First-principles data

At the OFR2 level, Ni2Pt2Al3Si5 (Fmm2, orthorhombic) (remark: doubtful: it includes the strain energy of another functional's geometry) shows a NiPtAl4–NiPtSi4 mixing energy (P4/mmm endmembers as reference) of -107.3 meV per atom.